Simulation summary

We ran RPA on RPBE's orbitals, for r²SCAN+rVV10's lowest face on rock-salt zirconium monocarbide (space group #225) and found that its RPA surface energy is 2.02 J/m2.